DFT results

AlCdSbS (R3m)
functional: r2SCAN+rVV10
CV at 50 K: 32.8 J/(mol K)
CV at 100 K: 58.4 J/(mol K)
CV at 200 K: 82.8 J/(mol K)
CV at 298 K: 91.2 J/(mol K)
CV at 600 K: 97.6 J/(mol K)
CV at 1000 K: 98.8 J/(mol K)